DFT results

According to r²SCAN+rVV10, monoclinic ZrTiTe4 (P2/m, #10) has a volume of the unit cell (6 atoms) of 174.7 Å³ and a volume per atom of 29.11 Å³.

According to DFT (PBEsol), PbSn2HgTe4 (P2/m) has a volume of the unit cell (Z = 1) of 244.6 Å³ and a volume per atom of 30.58 Å³.

At the optB86b-vdW level, tetragonal Mn2InAl (P4/mmm, #123) shows a volume of the unit cell of 58.67 Å³ and a number of formula units Z of 1.

According to r2SCAN meta-GGA, trigonal magnesium germanium nitride (P3m1, #156) has a volume of the unit cell of 47.70 Å³, a number of atoms in the cell of 4 and a volume per atom of 11.93 Å³.

According to DFT (PBEsol), cubic Rb2NbCl6 (Fm-3m, #225) has a volume of the unit cell of 985.6 Å³ and a number of formula units Z of 4.

According to MACE-MPA-0+D3(BJ) (machine-learned potential), monoclinic LuSbI6 (C2, #5) has a volume of the unit cell of 648.9 Å³ and a number of formula units Z of 2.

At the rVV10 level, cubic calcium zirconate (Pm-3m, #221) shows a volume of the unit cell (Z = 1) of 71.35 Å³ and a volume per atom of 14.27 Å³.

According to r2SCAN meta-GGA, Ba6MgLi (I4/mmm) has a volume of the unit cell of 879.5 Å³, a number of atoms in the cell of 16 and a volume per atom of 54.97 Å³.

According to r²SCAN+SOC, tetragonal CaHgC4N4S4 (I-4, #82) has a volume of the unit cell (Z = 2) of 566.8 Å³ and a volume per atom of 20.24 Å³.

According to rev-vdW-DF2, orthorhombic titanium disulfide (Cmce, #64) has a volume of the unit cell of 234.0 Å³ and a number of formula units Z of 4.

According to HSE06+D3, ZrS2Br2 (C2/m) has a volume of the unit cell of 543.8 Å³ and a number of formula units Z of 4.

At the r²SCAN+rVV10 level, monoclinic HgAu2S2 (P2_1, #4) shows a volume of the unit cell of 447.4 Å³ and a number of formula units Z of 4.